Simulation summary

DFT (r2SCAN) run on Sr2Pd15Au2 in R-3m finished: reflectance at 450 nm = 52 %, reflectance at 550 nm = 57 %, reflectance at 633 nm = 61 %, reflectance at 650 nm = 62 %
r2SCAN+rVV10 run on Po2Se3 in No. 12 finished: reflectance at 450 nm = 71 %, reflectance at 550 nm = 71 %, reflectance at 633 nm = 69 %, reflectance at 650 nm = 68 %
DFT (r2SCAN) run on Y2Zr2GaSb in No. 107 finished: reflectance at 450 nm = 43 %, reflectance at 550 nm = 43 %, reflectance at 633 nm = 45 %, reflectance at 650 nm = 46 %
DFT (r2SCAN) run on Pd6Cu5Sb in Cmmm finished: reflectance at 450 nm = 56 %, reflectance at 550 nm = 61 %, reflectance at 633 nm = 61 %, reflectance at 650 nm = 61 %